r2SCAN+rVV10 run on monoclinic YLiBr4 (P2/m) finished: hole effective mass along a direction 10° from [101] = 0.72 m_0, hole effective mass along a direction 8° from [10−1] = 2.7 m_0, hole effective mass along b = 25 m_0
r2SCAN+rVV10 run on monoclinic RhTeCl (C2/m) finished: hole effective mass mh* at 12° from [100] = 0.68 m_0, hole effective mass along b = 2.9 m_0, m* of holes at 12° from the normal to (001) = 4.0 m_0
r2SCAN+rVV10 run on monoclinic GeN4H10F6 (P2_1/c) finished: hole effective mass along b = 2.8 m_0, hole effective mass mh* at 5° from [100] = 18 m_0
r2SCAN+U run on triclinic RbCoS2O8 (P-1) finished: hole effective mass mh* at 14° from [100] = 4.6 m_0, hole effective mass along a direction 6° from [01−1] = 9.1 m_0, effective hole mass at 25 degrees from the direction perpendicular to the a–c plane = 16 m_0
r²SCAN run on monoclinic Ag3SbCl2F6 (C2/m) finished: hole effective mass along a direction 26° from [101] = 1.4 m_0, hole effective mass along b = 1.9 m_0, hole effective mass along a direction 25° from [10−1] = 3.1 m_0
r2SCAN+rVV10 run on monoclinic C6H6N6O3 (P2_1/m) finished: hole mass along the a-axis = 2.1 m_0, hole effective mass along b = 2.5 m_0
r²SCAN run on Sr2AgWO6 (C2/m) finished: m* of holes at 6° from the c-axis = 0.84 m_0, hole effective mass along b = 5.3 m_0, valence-band hole effective mass at an angle of 6° to the reciprocal axis a* = 10 m_0
r2SCAN+rVV10 run on triclinic C14H19NO5 (P1) finished: hole effective mass along a direction 21° from [111] = 3.6 m_0, hole effective mass mh* at 4° from [100] = 13 m_0
r²SCAN run on orthorhombic RhCa7N6 (Ibam) finished: hole mass along the a-axis = 1.5 m_0, hole effective mass along b = 12 m_0
r2SCAN+rVV10 run on orthorhombic MnRb2Te2 (Ibam) finished: effective mass of holes in the c direction = 2.6 m_0, hole mass along the a-axis = 8.2 m_0
r2SCAN+rVV10 run on Tl4Y3NpS8 (R-3m) finished: ab-plane hole mass = 1.4 m_0
r2SCAN+rVV10 run on monoclinic USr2Tl3Se6 (C2/m) finished: m* of holes at 5° from the normal to (001) = 0.56 m_0, hole effective mass along b = 1.2 m_0, hole effective mass mh* at 5° from [100] = 1.9 m_0